Calculations on PbAs2S4 (space group Pnma) with PET-MAD-S 1.6 (machine-learned potential) yield a volume of the conventional unit cell (28 atoms) of 668.1 Å³.
With r²SCAN+rVV10, we obtain for AgGaSnTe4 (space group I-4) a unit-cell volume of 462.7 Å³ and a number of atoms in the cell of 14.
Calculations on PtRh₂Ru (space group I4̄m2, No. 119) with WC yield a volume of the unit cell (8 atoms) of 111.4 Å³ and a volume per atom of 13.92 Å³.
Calculations on CoCs₄Cl₆ (space group Cc, No. 9) with r²SCAN+U+rVV10 yield a unit cell volume (Z = 4) of 1613 Å³.
Calculations on Ti4Fe (space group I4/m) with DFT-PBEsol yield a unit cell volume of 148.4 Å³, a number of atoms in the cell of 10 and a volume per atom of 14.84 Å³.
Calculations on Rh₃Mo₂Mg (space group P4/mmm, No. 123) with DFT (r2SCAN) yield a conventional cell volume of 87.66 Å³ and a number of atoms in the cell of 6.
Calculations on Zn2MnWS6 (space group P1) with r²SCAN+rVV10 yield a volume of the unit cell of 1554 Å³ and a number of formula units Z of 8.
Calculations on Hf2Ge (space group I4/mcm) with DFT (r2SCAN) yield a unit cell volume (12 atoms) of 230.3 Å³.